Computed values

Crystal & Symmetry & Theory & Remark & Result \\
\hline
LiMnPu2O8 & Cmmm & r2SCAN+U & - & unit cell volume 288.2 Å³; number of formula units Z 2; volume per atom 12.01 Å³ \\
In2Ga3P3S3 & Pmm2 & GGA-PBEsol & - & unit cell volume (Z = 1) 250.4 Å³ \\
MgMnTeO6 & P312 & LDA+U & not the ground state & unit cell volume (9 atoms) 94.13 Å³ \\
Ni3CuInBi & P-6m2 & HSE & - & unit cell volume 88.63 Å³; number of formula units Z 1 \\
wurtzite indium nitride & - & PET-OMat-S (machine-learned potential) & - & unit cell volume 64.35 Å³; number of formula units Z 2 \\
Fe2(C2O4)(HPO4)2·4H2O & P2_1/c & r2SCAN+U & - & unit cell volume (Z = 2) 620.8 Å³; volume per atom 9.700 Å³ \\
Ti2CN & P4/mmm & PET-OMAD-S (machine-learned potential) & - & unit cell volume (4 atoms) 38.20 Å³ \\
Cd2Hg5Se7 & R3m & r²SCAN & - & unit cell volume (hexagonal axes, Z = 3) 1238 Å³ \\